First-principles data

crystal  space group  method  remark  net magnetic moment [μB per formula unit]
tetragonal lithium molybdenum cobalt germanide (LiMo4Co5Ge5)  I-4  r²SCAN+rVV10  -  0.00
hexagonal titanium disilicide  P6422  DFT (r2SCAN)  -  0.00
KTa4O9F3  P213  DFT (r2SCAN)  -  0.00
orthorhombic thallium rhodium oxide (TlRh2O4)  Pmmn  DFT (r2SCAN)  -  0.00
Ce2GeCl2  P-3m1  HSE06+D3(BJ)  -  2.0
tetragonal intermetallic Co2Fe  I4/mmm  DFT (r2SCAN)  -  6.30
ε-zinc(II) hydroxide  -  DFT (r2SCAN)  -  0.00
double perovskite PtCoLa2O6  -  DFT (r2SCAN)  other calculations of this phase find no net moment  3.0
rhombohedral intermetallic Hf2MoMn3  R-3m  SCAN  doubtful  4.01
monoclinic lithium vanadium oxide (LiV8O14)  Pm  DFT (r2SCAN)  the magnetic order is undecided  2.00
Ru2O5  C2/m  r²SCAN+rVV10  -  1.97
monoclinic ditungsten pentoxide  C2/c  r²SCAN+U  -  0.00
monoclinic MnNa2Sb2S6  C2/m  DFT (r2SCAN)  -  3.40
Am4AsP3  Pm-3m  DFT (r2SCAN)  another spin order may be lower  24.00
rhombohedral Cr2PCl  R3m  SCAN  another spin order may be lower  8.0
orthorhombic intermetallic CoPd2  Immm  WC  -  2.65
tetragonal thulium silver selenide (TmAgSe2)  P-421m  DFT-PBEsol  other calculations of this phase find no net moment  1.88
tetragonal intermetallic Ce2NiGa10  I4/mmm  DFT (r2SCAN)  -  0.00
cubic intermetallic LaMg2Hg  Fm-3m  DFT (r2SCAN)  -  0.00
trigonal magnesium beryllium nitride (MgBe2N2)  P-3m1  r²SCANh  -  0.00
monoclinic intermetallic Y2Sc3Ni3  P21/c  DFT (r2SCAN)  the magnetic order is undecided  0.53
orthorhombic intermetallic Mn6FeCo5  Immm  DFT (r2SCAN)  -  23.22
orthorhombic intermetallic TiV6Mo5  Cmmm  DFT (r2SCAN)  the magnetic order is undecided  1.6
Cu18Au6TlTe  Amm2  DFT (r2SCAN)  -  0.00